potassium tribromide [R3̄m, No. 166] by PBEsol → conventional cell volume (hexagonal axes) 554.9 Å³, number of formula units Z 3
C₆H₁₈Cl₄P₂Si [P2₁/c, No. 14] by rVV10 → conventional cell volume (Z = 2) 673.8 Å³
Cd₆TeSe₅ [Cm, No. 8] by PBEsol → conventional cell volume (Z = 2) 698.0 Å³, volume per atom 29.08 Å³
K₂LiGaSb₂ [Ibam, No. 72] by r²SCAN+rVV10 → conventional cell volume 709.0 Å³, number of formula units Z 4
HfAuN [Pmmn, No. 59] by PET-OMat-S (machine-learned potential) (remark: doubtful) → conventional cell volume (Z = 2) 98.65 Å³
dicobalt carbide [Pnnm, No. 58] by optB86b-vdW → conventional cell volume (Z = 2) 53.78 Å³
Li₂RuAl [F4̄3m, No. 216] by r2SCAN → conventional cell volume 212.5 Å³, number of atoms in the cell 16
Cs3KLi2P2 [Pm] by vdW-DF → conventional cell volume 286.0 Å³, number of formula units Z 1, volume per atom 35.75 Å³
spinel manganese thiochromite by r2SCAN → conventional cell volume (Z = 8) 1032 Å³, volume per atom 18.42 Å³
zinc silicon nitride [P3m1, No. 156] by LDA → conventional cell volume (Z = 1) 40.61 Å³
InSbAlAs₃ [Imm2, No. 44] by PBE → conventional cell volume (12 atoms) 354.2 Å³, volume per atom 29.52 Å³
In₂Ga₂NAs₃ [Cm, No. 8] by r2SCAN → conventional cell volume 350.5 Å³, number of formula units Z 2